First-principles data

Q: What does DFT-HSE06 give for a (0 0 1)-oriented Na(CH₄ON₂)Cl·H₂O surface (C2, monoclinic) (outermost layer H, subsurface O, from the bulk band edges)?
A: The surface electron affinity is 0.32 eV.

Q: What does r2SCAN+U give for the (210) surface of MnSb2O4 (P42/mbc) (ending in SbO2 over SbO2, O, Sb (out of SbO), O, Mn2Sb2, O, O, O (out of SbO), O, 2 O (out of SbO2), Sb (out of SbO2) and 2 Mn, from the bulk band edges)?
A: The surface electron affinity is 3.92 eV.

Task: estimate the DFT-HSE06 result for a (112̄2)-oriented WPdBaO₆ surface (P312, trigonal) (outermost layer O, subsurface 2 O, from the bulk band edges).
Answer: surface electron affinity 4.32 eV

Q: What does DFT (LDA) give for the (010) surface of Sn6SSe5 (C2/m) (12.6 Å film)?
A: The surface electron affinity is 4.10 eV.

Task: estimate the r2SCAN+U+rVV10 result for a (101̄1)-oriented CdI2-type cobalt(II) bromide surface (outermost layer half a plane of Co, subsurface Br, from the bulk band edges).
Answer: surface electron affinity 4.87 eV

Q: What does SOGGA give for a (0 1 0)-oriented wolframite-type gallium tantalate surface (t_film = 11.2 Å)?
A: The surface electron affinity is 4.22 eV.

Q: What does DFT-HSE06 give for a (101̄2)-oriented MgSiTeO₆ surface (P3̄1c, trigonal) (outermost layer 2 O, subsurface O, from the bulk band edges)?
A: The surface electron affinity is 4.14 eV.

Task: estimate the DFT-r2SCAN result for a (1 1 2)-oriented Mo₂PrTlO₈ surface (P4/nnc, tetragonal) (outermost layer O, subsurface O, from the bulk band edges) (remark: 4f levels left out).
Answer: surface electron affinity 3.39 eV